Rb2ZrF6 (space group P-3m1), temperature: 300; self-consistent phonons (a learned potential corrected by r2SCAN, on DFT's structure as the potential relaxed it when warm); lowest static frequency in the superlattice at 300 K by SCPH in a potential corrected to r2SCAN 30 cm⁻¹; static frequency of the softest mode that doubles the cell at 300 K by SCPH in a potential corrected to r2SCAN 42 cm⁻¹; static frequency of the lowest optical mode at Γ at 300 K by SCPH in a potential corrected to r2SCAN 49 cm⁻¹; anharmonicity σ at 300 K by SCPH in a potential corrected to r2SCAN 0.30; vibrational free energy at 300 K by SCPH in a potential corrected to r2SCAN -16.7 meV per atom; vibrational entropy at 300 K by SCPH in a potential corrected to r2SCAN 297.9 J/(mol K)